Simulation summary

Crystal; Symmetry; Case; Theory; Remark; Result
Pt4 Ti3; I4/mmm, No. 139; +1.6% uniaxial deformation along [100]; HSE06 hybrid DFT; without LO-TO splitting; top optical phonon 286 cm⁻¹
Al3 Ca2 Ge1 Pt4; P-4m2, No. 115; -; r2SCAN meta-GGA; -; energy of formation -1.03 eV per atom
Mg2Rh3O8; C2/m; at 300 K; r2SCAN meta-GGA; -; "frequency below which heat is carried in 100 nm grains (50%) 97 cm-1; frequency below which heat is carried in 100 nm grains (90%) 208 cm-1"
In2 Sb4 Sn1 Zn1; I-42m, No. 121; 600 K; r²SCAN+rVV10; -; "cubic forces at classical thermal displacements percent of harmonic 27; four phonon percent of heat carrying phonons scattering 30; tunnelling percent of conductivity 3"
Ti6MnGa2; P-62m; -; r2SCAN meta-GGA; -; "field gradient Vzz (Mn) 7.21 ×10²¹ V/m²; field gradient's asymmetry (Mn) 0.07; quadrupole coupling size (Mn) 57.5 MHz; highest NQR line (Mn) 17.2 MHz; field gradient Vzz (Ga) 10.2 ×10²¹ V/m²; field gradient's asymmetry (Ga) 0.05"
Ge1 O4 Sr2; Pna21, No. 33; lanthanum atom occupying a strontium lattice site, Wyck. 4a, frac. coords. 0.13 0.73 0.77, most defect-favoring growth limit; r²SCAN with HSE06 band edges; -; formation energy with Fermi level in mid gap -0.65 eV
Cd1 Mg2 S3; Cc, No. 9; -; r2SCAN meta-GGA; -; "lowest optical phonon at the zone centre (negative if imaginary) 55.58 cm⁻¹; mean electronic relative permittivity 4.245; long-wavelength refractive index (mean over directions) 2.060"
SrMg14NiO16; P4/mmm; -; r²SCAN+U; -; net moment 0.00 μB per atom
Nb2 Sc1 Zn1; P4/mmm, No. 123; -; BEEF-vdW; -; lowest optical phonon at the zone centre (negative if imaginary) 144.1 cm⁻¹
amorphous 38.8In2O3-50.7SnO2-10.4Al2O3 (mol%); -; -; r²SCAN with HSE06's shift; a learned potential made the glass; refractive index at 633 nm 2.040
Au2 Fe1 Pd2; I4/mmm, No. 139; -; r2SCAN meta-GGA; -; mean interband ε2 from 800 to 2500 nm 46
Al4 Ga1 P5; Imm2, No. 44; chromium atom occupying a gallium lattice site, at the chemical potential limit most favorable to the defect; r²SCAN with HSE06 band edges; -; "formation energy with Fermi level at valence band top (charge +1) 0.71 eV; formation energy with Fermi level at valence band top (charge 0) 1.56 eV; formation energy with Fermi level at valence band top (charge -1) 3.14 eV; formation energy with Fermi level at valence band top (charge -2) 5.50 eV"